Formula; Functional; Remark; Result
amorphous W64Mo36; r²SCAN; "a learned potential made the glass; some cells are partly ordered; this method failed its lab check"; thermal conductivity at 600 K 13.2 W/m-K
amorphous Cu9Hf; r²SCAN; "a learned potential made the glass; some cells are partly ordered; this method failed its lab check"; "thermal conductivity at 100 K 3.47 W/m-K; thermal conductivity at 150 K 4.96 W/m-K; thermal conductivity at 200 K 6.37 W/m-K; thermal conductivity at 250 K 7.74 W/m-K; thermal conductivity at 400 K 11.7 W/m-K; thermal conductivity at 500 K 14.4 W/m-K"
amorphous Pd2CuNiP; r²SCAN; "a learned potential made the glass; this method failed its lab check"; "thermal conductivity at 100 K 2.12 W/m-K; thermal conductivity at 150 K 3.01 W/m-K; thermal conductivity at 200 K 3.88 W/m-K; thermal conductivity at 250 K 4.74 W/m-K; thermal conductivity at 400 K 7.27 W/m-K; thermal conductivity at 500 K 8.95 W/m-K"
amorphous Mg61Ta32Ni7; r²SCAN; "a learned potential made the glass; the alloy has partly unmixed; some cells are partly ordered; this method failed its lab check"; "thermal conductivity at 100 K 2.08 W/m-K; thermal conductivity at 150 K 3.01 W/m-K; thermal conductivity at 200 K 3.91 W/m-K; thermal conductivity at 250 K 4.81 W/m-K; thermal conductivity at 400 K 7.54 W/m-K; thermal conductivity at 500 K 9.38 W/m-K"
amorphous Ni5Ta3B2; r²SCAN; "a learned potential made the glass; this method failed its lab check"; thermal conductivity at 600 K 8.72 W/m-K